First-principles data

GdNi4Sn in Cmmm by PET-OMat-S (machine-learned potential) → unit-cell volume (Z = 2) 185.4 Å³
double perovskite strontium aluminum niobate by DFT-HSE06 → unit-cell volume 469.1 Å³, number of formula units Z 4, volume per atom 11.73 Å³
WSiO4 in I41md by DFT-r2SCAN → unit-cell volume 226.9 Å³, number of formula units Z 4, volume per atom 9.454 Å³
GaAl3N3As in Pm by DFT-PBEsol → unit-cell volume (Z = 1) 105.2 Å³
BSeF in P21/m by r2SCAN+rVV10 → unit-cell volume (6 atoms) 99.72 Å³, volume per atom 16.62 Å³
BiFe2LaO6 in R-3 by PET-OMat-S (machine-learned potential) (remark: not the ground state) → unit-cell volume (hexagonal axes, 30 atoms) 462.4 Å³
In3Fe in P4_2/mnm by DFT-PBEsol → unit-cell volume 326.4 Å³, number of formula units Z 4
AgNaO in I4/mmm by MACE-MPA-0+D3(BJ) (machine-learned potential) → unit-cell volume 417.1 Å³, number of atoms in the cell 24, volume per atom 17.38 Å³
germanium diselenide in Fdd2 by MACE-MPA-0 (machine-learned potential) → unit-cell volume (Z = 8) 691.3 Å³, volume per atom 28.80 Å³
LiBTe2 in I-42d by r2SCAN+rVV10 → unit-cell volume (16 atoms) 370.7 Å³
B6N5P in P-62m by DFT (LDA) → unit-cell volume 117.6 Å³, number of atoms in the cell 12
Cs2TeSe2 in Cmc21 by DFT-PBE → unit-cell volume 828.6 Å³, number of atoms in the cell 20
tetragonal tantalum in P4_2/mnm by DFT-r2SCAN → unit-cell volume 552.9 Å³, number of atoms in the cell 30
SnIn2Ag in Cm by PET-OMAD-S (machine-learned potential) → unit-cell volume 185.3 Å³, number of formula units Z 2
ZrHg3Te2Br6 in P-3m1 by r2SCAN+rVV10 → unit-cell volume (12 atoms) 401.3 Å³
YLa2CaS4 in P2/m by DFT-r2SCAN → unit-cell volume (8 atoms) 189.4 Å³, volume per atom 23.68 Å³
Al2Ag2SeS3 in C2 by DFT-HSE06 → unit-cell volume 355.1 Å³, number of atoms in the cell 16, volume per atom 22.20 Å³
PbSb3 in R-3m by DFT-PBEsol → unit-cell volume (hexagonal axes) 733.2 Å³, number of formula units Z 6
CaAuSb in F-43m by DFT-r2SCAN → unit-cell volume (12 atoms) 309.9 Å³
CuCoCrO4 in P4122 by r2SCAN+U → unit-cell volume (Z = 4) 270.5 Å³
nickel monosilicide in Pmmn by MS2 → unit-cell volume (4 atoms) 45.01 Å³
sodium ferrite in P2_13 by r2SCAN+U → unit-cell volume 465.3 Å³, number of atoms in the cell 32
InPd2Hf in P4/mmm by DFT-HSE06 → unit-cell volume 72.75 Å³, number of atoms in the cell 4
TiCs2O2F2 in Cm by r2SCAN+rVV10 → unit-cell volume 251.4 Å³, number of formula units Z 2